Simulation summary

Task: estimate the DFT-r2SCAN result for CsPt2Au [R-3m].
Answer: magnetic moment per atom 0.0 μ_B/atom

Task: estimate the DFT-r2SCAN result for titanium manganese silicide (Ti3Mn2Si3) [Cmcm].
Answer: magnetic moment per atom 0.0 μ_B/atom

Task: estimate the DFT-r2SCAN result for F2STh [Pmmn].
Answer: magnetic moment per atom 0.0 μ_B/atom

Q: What does DFT-r2SCAN give for InO(OH) (indium oxyhydroxide) [P213]?
A: The magnetic moment per atom is 0.0 μ_B/atom.

Q: What does DFT-PBEsol give for gold tin antimonide (AuSnSb) [P63/mmc]?
A: The magnetic moment per atom is 0.0 μ_B/atom.

Task: estimate the DFT-PBEsol result for the (11-20) surface plane of Co-Pt-Ni compound CoPtNi [P3m1] (film thickness 6.5 Å).
Answer: magnetic moment per atom 1.0 μ_B/atom

Task: estimate the r2SCAN+U result for FeVReO7 [R3] (remark: the magnetic order is undecided).
Answer: magnetic moment per atom 0.4 μ_B/atom

Task: estimate the DFT-r2SCAN result for the Nb-Rh compound NbRh [Pmma].
Answer: magnetic moment per atom 0.0 μ_B/atom

Task: estimate the r2SCAN+rVV10 result for radium thorium phosphide (Ra2ThP2) [R-3m].
Answer: magnetic moment per atom 0.0 μ_B/atom

Task: estimate the DFT-PBE result for the Hf-Mn-Ga compound HfMn6Ga6 [P6/mmm] (using the HfMn6Sn6 cell parameters).
Answer: magnetic moment per atom 1.1 μ_B/atom

Q: What does r2SCAN+U give for Li7Mn2O6F3 [C2/m] (remark: the magnetic order is undecided)?
A: The magnetic moment per atom is 0.0 μ_B/atom.

Q: What does DFT-r2SCAN give for the V-Mn-Ru compound VMnRu2 [Fm-3m]?
A: The magnetic moment per atom is 1.0 μ_B/atom.

Q: What does DFT-r2SCAN give for beta-magnesium arsenide [P-3m1]?
A: The magnetic moment per atom is 0.0 μ_B/atom.

Task: estimate the DFT-HSE06 result for indium titanium oxide (InTiO3) [P-31m].
Answer: magnetic moment per atom 0.0 μ_B/atom

Task: estimate the r2SCANh result for the Rh-Ti-Ga compound Rh2TiGa [Fm-3m].
Answer: magnetic moment per atom 0.0 μ_B/atom

Task: estimate the DFT-PBEsol result for praseodymium gallium garnet (Ga5O12Pr3) (remark: 4f moments left out).
Answer: magnetic moment per atom 0.0 μ_B/atom

Q: What does r2SCAN+rVV10 give for SbSe6Y3 [P21/m]?
A: The magnetic moment per atom is 0.0 μ_B/atom.

Task: estimate the r2SCAN+rVV10 result for gadolinium rhodium fluoride (GdRhF6) [R-3].
Answer: magnetic moment per atom 0.9 μ_B/atom

Task: estimate the r2SCAN+rVV10 result for F6FeO2 [P-1].
Answer: magnetic moment per atom 0.1 μ_B/atom

Q: What does r2SCAN+rVV10 give for the Li-In-Bi compound LiInBi2 [P4/mmm]?
A: The magnetic moment per atom is 0.0 μ_B/atom.

Task: estimate the DFT-r2SCAN result for Br6Cs2GeNi [R3m].
Answer: magnetic moment per atom 0.0 μ_B/atom

Task: estimate the r2SCAN+rVV10 result for cesium thallium bromide (CsTl4Br5) [C2/m].
Answer: magnetic moment per atom 0.0 μ_B/atom

Q: What does r2SCAN+U give for Cs5Co2O7 [P21/c]?
A: The magnetic moment per atom is 0.0 μ_B/atom.

Q: What does r2SCAN+rVV10 give for potassium tin tantalum sulfide (KSnTaS5) [P1]?
A: The magnetic moment per atom is 0.0 μ_B/atom.